PET-OMat-S (machine-learned potential) gives tetragonal Hf4NbN5 [I4/mmm] a unit cell volume of 230.9 Å³ and a number of atoms in the cell of 20.